bilayer with CdCl2 on top of In2Se3-oct / r2SCAN+rVV10 / binding energy: 10.1 meV/Å² / spacing: 3.39 Å / interface dipole: -0.0777 eV
BiY3K4O8 [R-3m] / r2SCAN shifted to the HSE06 gap + SOC / refractive index at 589 nm (across c): 2.04 / refractive index at 589 nm (along c): 1.93